First-principles data

Calculations on InAuCs$_{2}$Br$_{6}$ [Fm$\bar{3}$m] with PET-OMat-S (machine-learned potential) yield a unit cell volume of 1401 Å³, a number of atoms in the cell of 40 and a volume per atom of 35.04 Å³.
With GGA-PBEsol, we obtain for YAl2InN4 [Pmmm] a conventional cell volume (8 atoms) of 90.32 Å³.
With GGA-PBE, we obtain for ordered Ta$_{0.5}$Nb$_{0.5}$C [Ama2] a unit cell volume (32 atoms) of 371.0 Å³ and a volume per atom of 11.59 Å³.
Calculations on AgI$_{3}$ [R$\bar{3}$m] with DFT-LDA yield a volume of the unit cell (hexagonal axes, 12 atoms) of 431.1 Å³.
Calculations on In$_{2}$Ge$_{3}$Br$_{8}$ [C2/m] with r2SCAN+rVV10 yield a unit-cell volume (26 atoms) of 853.8 Å³.
With r2SCAN+rVV10, we obtain for Cr$_{3}$TeIBr$_{6}$ [P3m1] a cell volume V of 308.3 Å³ and a number of formula units Z of 1.
With r2SCAN+rVV10, we obtain for UCdRb$_{2}$Se$_{4}$ [P2/m] a cell volume V (Z = 1) of 239.8 Å³ and a volume per atom of 29.97 Å³.
Calculations on TlNO$_{2}$ [P3$_{1}$21] with r2SCAN+rVV10 yield a unit cell volume (Z = 3) of 188.9 Å³.
With MEAM (force field), we obtain for cubic TiC a unit cell volume of 86.35 Å³, a number of atoms in the cell of 8 and a volume per atom of 10.79 Å³.
With WC, we obtain for CuTi$_{3}$ [Pm$\bar{3}$n] a unit cell volume (Z = 2) of 119.7 Å³.
With r2SCAN+rVV10, we obtain for ordered Ag$_{2}$Te$_{0.5}$S$_{0.5}$ [P2$_{1}$] a unit cell volume (12 atoms) of 249.8 Å³.
Calculations on AlZr$_{2}$Sb$_{3}$ [P$\bar{4}$m2] with GGA-PBEsol yield a volume of the conventional unit cell of 132.2 Å³, a number of atoms in the cell of 6 and a volume per atom of 22.03 Å³.
Calculations on In$_{3}$Cu$_{3}$AuAg$_{2}$Y$_{3}$ [Imm2] with r2SCAN+D3(BJ)-ATM+SOC yield a unit cell volume of 463.6 Å³ and a number of formula units Z of 2.
With GGA-PBEsol, we obtain for Ga$_{2}$ScYN$_{4}$ [C2/m] a cell volume V of 180.2 Å³, a number of formula units Z of 2 and a volume per atom of 11.26 Å³.
Calculations on NiNbTa [Fmmm] with SevenNet-l3i5 (machine-learned potential) yield a cell volume of 379.7 Å³ and a number of atoms in the cell of 24.
Calculations on Y2RuPt3Ge4 [P-4m2] with r2SCAN meta-GGA yield a unit cell volume of 181.0 Å³ and a number of atoms in the cell of 10.
Calculations on Sr$_{2}$CN$_{2}$H$_{2}$ [P$\bar{3}$m1] with GGA-PBEsol yield a cell volume (Z = 1) of 115.9 Å³.
With HSE06 hybrid DFT, we obtain for Zn2Si2PSb3 [C2] a unit cell volume (16 atoms) of 402.2 Å³.
With MACE-MPA-0 (machine-learned potential), we obtain for AlGaNAs [R3m] a cell volume (hexagonal axes, 12 atoms) of 201.3 Å³.
Calculations on ZrHf$_{2}$B$_{6}$ [P6/mmm] with r2SCAN meta-GGA yield a unit cell volume (Z = 1) of 90.09 Å³.
Calculations on AlIn$_{3}$P$_{4}$ [Pm] with rMS-RPBEl yield a cell volume of 198.6 Å³ and a number of formula units Z of 1.
With r2SCAN meta-GGA, we obtain for Sc$_{6}$Cs$_{2}$Se$_{9}$ [P$\bar{3}$1m] a unit-cell volume (Z = 1) of 463.9 Å³.
Calculations on rhombohedral NbLiO$_{3}$ [R3c] with GGA-PBE yield a volume of the conventional unit cell (hexagonal axes, 30 atoms) of 326.1 Å³.
Calculations on TiSTe [P-3m1] with PBE+D3(BJ) yield a unit-cell volume of 133.4 Å³ and a number of formula units Z of 2.